{"compound": "Co11ZnO16", "space_group": "P-4m2", "method": "r2SCAN", "remark": "another spin order may be lower", "net moment per formula unit [μB]": 3.00}
{"compound": "Ba4CdZnP4", "space_group": "Cm", "method": "r2SCAN+rVV10", "total spin moment per formula unit [μB]": 0.00}
{"compound": "MnPt2Al4", "space_group": "R-3m", "method": "PBEsol", "remark": "other calculations of this phase find no net moment", "net moment per formula unit [μB]": 1.98}
{"compound": "HgBa2Ca2Fe3O8", "space_group": "P4/mmm", "method": "PBEsol", "remark": "another spin order may be lower", "magnetic moment [μB/formula unit]": 8.74}
{"compound": "zincospiroffite (Zn2Te3O8)", "method": "r2SCAN", "net moment [μB/formula unit]": 0.00}
{"compound": "KCr3S5", "space_group": "C2/m", "method": "r2SCAN", "net moment [μB/formula unit]": 0.00}
{"compound": "Zn4In2O7", "space_group": "P63/mmc", "method": "r2SCAN+rVV10", "magnetic moment [μB/formula unit]": 0.00}
{"compound": "CoB2O4", "space_group": "C2/c", "method": "r2SCAN+U", "magnetic moment per formula unit [μB]": 0.00}